According to r²SCAN, CmMo2O7F (space group P2/c) has a mean Bader charge (Cm) of 2.31 e, a mean Bader charge (Mo) of 2.79 e, a mean Bader charge (O) of -1.02 e and a mean Bader charge (F) of -0.77 e.